Compound  Symmetry  Case  Method  Result  measured
Ag2 Ba1 Ge1 S4  I4̄2m, #121  -  r2SCAN  E_f -0.93 eV per atom  -
MgZnO2  R-3m  -  PBEsol  calculated electronic band gap 2.60 eV  Mg0.5Zn0.5O (alloy): band gap = 4.5 eV (film)
Ga2 Ru3 W1  I4/mmm, #139  -  r2SCAN  cell volume per atom 13.9 A^3/atom  -
Al2 Ni1 Rh1  P4/mmm, #123  -  MACE-MPA-0 (machine-learned potential)  E_f -0.86 eV per atom  -
Ag3 Cl7 Na4  R3̄m, #166  gap: HSE06  the Bethe-Salpeter equation (on r²SCAN's bands)  Bethe-Salpeter binding energy Eb of the first singlet exciton 0.511 eV; energy difference ΔE between the first non-dark singlet state and the lowest singlet state 448 meV; exciton singlet–triplet splitting 42.3 meV  -
Cl6 Cu3 Ho1  Pmn2₁, #31  no spin  r2SCAN  E_f -1.39 eV per atom  -
Li2IBr  P4/nmm  -  r²SCAN+D4  minimum optical vibrational frequency -32 1/cm; highest zone-centre vibrational frequency including the LO shift 360 1/cm  -
hcp lithium metal  -  -  PBEsol  mass per unit volume 0.570 g/cm^3  density = 0.544 g/cm³ (hcp, 78 K, X-ray diffraction)